First-principles data

TASK gives Fr4AgBr3 (#65) a strong-absorption onset (α = 10 μm⁻¹) of 3.814 eV, an optical reflectance for 589 nm light of 6.080 %, a refractive index n (λ = 589 nm) of 1.655, a 589 nm extinction coefficient of 0.000, a refractive index n (λ = 193 nm) of 1.739 and a 193 nm extinction coefficient of 0.155.
hybrid DFT (HSE06) predicts that Mg3Al2P4 (#15) (at 3 GPa) has a strong-absorption onset (α = 10 μm⁻¹) of 3.416 eV, an optical reflectance for 589 nm light of 25.84 %, a refractive index n (λ = 589 nm) of 3.068, a 589 nm extinction coefficient of 0.000, a refractive index n (λ = 193 nm) of 1.938 and a 193 nm extinction coefficient of 2.916.
r2SCAN+D3(BJ) gives zirconium triselenide (ZrSe3) (#11) (+3% biaxial strain in the (001) plane, other dimensions held) a strong-absorption onset (α = 10 μm⁻¹) of 1.917 eV, an optical reflectance for 589 nm light of 31.04 %, a refractive index n (λ = 589 nm) of 3.390, a 589 nm extinction coefficient of 0.626, a refractive index n (λ = 193 nm) of 1.452 and a 193 nm extinction coefficient of 2.109.